First-principles data

The (10-17) surface of TlHfTe2 [R-3m] was studied in r²SCAN (remark: perhaps lowered by a distortion), where its γ_surf equals 0.19 J/m^2.

Within r2SCAN+U, Ho2NiB4O10 [P21/c, No. 14] (remark: 4f levels left out; 4f moments left out) is found to have a dE_g/dP of 9.6 meV/GPa, a computed volume deformation potential of the band gap aV of -2.06 eV, a computed dE_g^dir/d ln V of -2.01 eV, a d ln μ/d ln V of the magnetic moment μ of -0.02 and a bulk modulus B of 214 GPa.

a LaI3(021) slab [Cmcm, No. 63] (outermost layer I, subsurface La, from the bulk band edges) was studied in r2SCAN+rVV10, where its surface IP equals 6.33 eV.

SrLaAuZn [P4mm, No. 99] was studied in r²SCAN, where its EFG tensor eigenvalue Vzz for Sr equals -1.07 ×10²¹ V/m², its η of the EFG at Sr equals 0.00, its magnitude of the Sr quadrupole coupling constant equals 7.87 MHz, its highest Sr NQR frequency equals 1.31 MHz, its EFG tensor eigenvalue Vzz for La equals 2.06 ×10²¹ V/m² and its η of the EFG at La equals 0.00.

Na2Pd(OH)6 [P-3, No. 147] was studied in r2SCAN+rVV10, where its in-plane (ab) electron effective mass equals 2.2 m_0 and its electron effective mass me* along the c direction equals 1.4 m_0.

Zr3Ru2 [P4/mmm, No. 123] was studied in r²SCAN, where its single-crystal elastic constant C11 equals 313 GPa, its single-crystal elastic constant C12 equals 90.1 GPa, its single-crystal elastic constant C13 equals 93.7 GPa, its single-crystal elastic constant C33 equals 244 GPa, its single-crystal elastic constant C44 equals 66.8 GPa and its single-crystal elastic constant C66 equals 57.2 GPa.

Within r²SCAN, Pd3Pt2Sb [Cmmm, No. 65] is found to have a single-crystal elastic constant C44 of 72.9 GPa, a single-crystal elastic constant C55 of 43.7 GPa and a single-crystal elastic constant C66 of 77.9 GPa.

Y3Zr2Zn3 [Immm, No. 71] was studied in r²SCAN, where its shear modulus equals 42.1 GPa, its Young's modulus (Y) equals 106 GPa, its Poisson coefficient equals 0.26, its density ρ equals 5.89 g cm⁻³, its bulk modulus B equals 72.6 GPa and its universal anisotropy index (5G_V/GR + KV/KR − 6) equals 0.45.

Within r²SCAN, NbZn7 [Fm-3m, No. 225] is found to have an average volume of niobium atoms by Bader partitioning of 15.9 Å3 and an average volume of zinc atoms by Bader partitioning of 14.7 Å3.

Within r2SCAN+U, MnSb2O6 [P-31m] is found to have an E_form of -1.76 eV atom⁻¹.

Fd-3m LiGa(111) on Fm-3m K2Te(111) was studied in r2SCAN+rVV10 (remark: this method failed a lab check: work of separation), where its interface separation energy equals 0.44 J/m^2.

Barium-site thulium in K2NiF4-type Ba2ZrO4 (in the growth that favours it most) was studied in r2SCAN with HSE06 band edges (remark: further charges may be stable), where its formation energy in the +1 charge state with the Fermi level at the valence band maximum equals -2.14 eV and its formation energy in the 0 charge state with the Fermi level at the valence band maximum equals 2.46 eV.